Calculated properties

1. CaZrH$_6$ (#225): HSE06 hybrid DFT frequency of the lowest Γ-point optical mode (negative values denote imaginary frequencies) -453.8 cm⁻¹
2. La$_3$Mg$_7$Ga$_4$ (#12): r2SCAN meta-GGA shear modulus μ 34 GPa, modulus of elasticity 83 GPa
3. (001)-oriented TiAl3-type VPd$_3$ surface, top layer 2 Pd, then VPd and, on the other side, top layer VPd, then 2 Pd: r2SCAN meta-GGA mean surface energy γ 1.88 J m⁻², average of the principal surface stresses (mean of both faces, tension positive) 1.5 N/m
4. La$_5$Sn$_2$Bi$_2$ (#64): r2SCAN+rVV10 occupation n_5p per Sn atom 2.9, centroid of the occupied Sn 5p PDOS (E$_F$ = 0) -1.80 eV, occupation n_6s per Bi atom 1.6, centroid of the occupied Bi 6s PDOS (E$_F$ = 0) -10.82 eV, occupation n_6p per Bi atom 3.7, centroid of the occupied Bi 6p PDOS (E$_F$ = 0) -2.36 eV